DFT results

r²SCAN+rVV10+SOC predicts that MgCd2Hg3Te6 (P3m1, no. 156) has a cell volume of 411.3 Å³, a number of atoms in the cell of 12 and a volume per atom of 34.28 Å³.

LDA predicts that B1 hafnium(III) nitride has a cell volume (8 atoms) of 89.15 Å³ and a volume per atom of 11.14 Å³.

LDA predicts that Cs2SnBrI3 (Immm, no. 71) has a cell volume (14 atoms) of 634.1 Å³ and a volume per atom of 45.30 Å³.

r2SCAN predicts that ScNiRu (Imma) has a cell volume of 177.6 Å³, a number of formula units Z of 4 and a volume per atom of 14.80 Å³.